First-principles data

At the r2SCAN meta-GGA level, lead scandium antimonate (space group C2/c) shows a total spin moment per formula unit of 0.00 μB.